Calculated properties

Compound  Symmetry  Functional  Remark  Result
PtSi  No. 221  DFT-PBE  -  conventional cell volume (2 atoms) 29.17 Å³
GeSi4C5  R3m  DFT (LDA)  -  conventional cell volume (hexagonal axes) 310.3 Å³; number of formula units Z 3
cubic ZrO2  No. 225  LAK  -  conventional cell volume (12 atoms) 135.4 Å³
Mg2MnCl6  No. 12  rVV10  -  conventional cell volume (18 atoms) 404.4 Å³; volume per atom 22.46 Å³
Chevrel-phase LaMo6Se8  -  DFT (r2SCAN)  -  conventional cell volume (hexagonal axes, Z = 3) 958.9 Å³
HfGeSe  No. 129  r2SCAN+rVV10  -  conventional cell volume (Z = 2) 111.8 Å³
Na6CeO5  No. 63  DFT (r2SCAN)  -  conventional cell volume 682.6 Å³; number of atoms in the cell 48
half-Heusler NbIrGe  -  DFT (r2SCAN)  -  conventional cell volume (Z = 4) 214.6 Å³
YTaSe4  C2/c  DFT (r2SCAN)  -  conventional cell volume 599.1 Å³; number of atoms in the cell 24
ordered Mg0.2Cd0.2Zn0.6O  No. 44  PET-MAD-S 1.6 (machine-learned potential)  -  conventional cell volume 251.7 Å³; number of atoms in the cell 20
AuCuIn2Te4  C2  PET-OMat-S (machine-learned potential)  -  conventional cell volume (16 atoms) 524.6 Å³
AuMnSb  P4/nmm  DFT (r2SCAN)  not the ground state; doubtful  conventional cell volume (Z = 2) 137.1 Å³
CdSe  No. 225  PET-OMat-S (machine-learned potential)  -  conventional cell volume 189.9 Å³; number of atoms in the cell 8; volume per atom 23.74 Å³
BaCdAu2As2  No. 164  DFT (r2SCAN)  -  conventional cell volume 140.5 Å³; number of formula units Z 1
C7H12N2Cl2  Cmcm  r2SCAN+D4  -  conventional cell volume (92 atoms) 963.2 Å³
Li4NaAg3S4  No. 215  SevenNet-0 (machine-learned potential)  -  conventional cell volume (12 atoms) 225.5 Å³; volume per atom 18.80 Å³
AlTiSiO5  No. 62  r2SCAN+U  -  conventional cell volume 369.3 Å³; number of atoms in the cell 32
HfTiAg10  I4/mmm  r2SCAN+rVV10  -  conventional cell volume (24 atoms) 413.4 Å³
Ca2Sb2O7  No. 227  DFT (r2SCAN)  -  conventional cell volume (Z = 8) 1107 Å³
YScZr6Cu4  No. 25  DFT (r2SCAN)  -  conventional cell volume (12 atoms) 238.2 Å³; volume per atom 19.85 Å³
Ge4SPoTe2  Fmm2  DFT (r2SCAN)  -  conventional cell volume 870.7 Å³; number of atoms in the cell 32
Rb2InBiH  No. 11  r2SCAN+rVV10  -  conventional cell volume (10 atoms) 325.6 Å³
VSb4  No. 15  DFT-PBEsol  -  conventional cell volume (Z = 4) 514.9 Å³
FeGa  No. 123  DFT (r2SCAN)  -  conventional cell volume (2 atoms) 26.08 Å³; volume per atom 13.04 Å³